## Sc2SbSe (space group R-3m, No. 166)
DFT-PBEsol results
cell volume (hexagonal axes, Z = 3): 263.4 Å³

## Y2PdSn3 (space group Cm, No. 8)
DFT-PBEsol results
cell volume V (12 atoms): 281.4 Å³

## Mg3AlO2 (space group P63/mmc, No. 194)
DFT (r2SCAN) results
cell volume (12 atoms): 149.0 Å³
volume per atom: 12.42 Å³

## AlB2-type YB2
DFT-PBEsol results
cell volume: 35.49 Å³
number of atoms in the cell: 3

## Sc5Ta4N6 (space group P-3m1, No. 164)
DFT (r2SCAN) results
cell volume V (Z = 1): 190.5 Å³

## ordered Ge0.5Si2.5N4 (space group I-4, No. 82)
PET-MAD-S 1.6 (machine-learned potential) results
volume of the unit cell: 274.8 Å³
number of atoms in the cell: 28

## V12Al3Sn (space group Fm-3, No. 202)
DFT-PBEsol results
unit cell volume (Z = 4): 881.1 Å³

## chalcopyrite CuTlSe2
DFT-PBEsol results
conventional cell volume: 402.7 Å³
number of formula units Z: 4

## ZnCdCl4 (space group P2221, No. 17)
DFT-PBEsol results
remark: doubtful: two programs disagree under PBEsol
conventional cell volume: 339.0 Å³
number of formula units Z: 2

## TaMo6 (space group R-3, No. 148)
EAM (force field) results
volume of the unit cell (hexagonal axes, 21 atoms): 333.6 Å³

## YSeF (space group Cmcm, No. 63)
DFT (r2SCAN) results
cell volume (12 atoms): 263.0 Å³
volume per atom: 21.92 Å³

## InZrSe3 (space group P-3m1, No. 164)
r2SCAN+rVV10 results
unit cell volume (Z = 2): 270.1 Å³

## ordered Cd0.5Zn0.5Se0.5Te0.5 (space group P3m1, No. 156)
Stillinger-Weber (force field) results
volume of the unit cell: 111.3 Å³
number of atoms in the cell: 4

## AcCrO4F (space group C2/m)
DFT (r2SCAN) results
conventional cell volume (Z = 4): 519.1 Å³

## Ag5Pt (space group Pmmm, No. 47)
DFT-PBEsol results
conventional cell volume (6 atoms): 97.62 Å³

## KScZr2O6 (space group Amm2, No. 38)
MACE-MPA-0 (machine-learned potential) results
cell volume (Z = 2): 295.2 Å³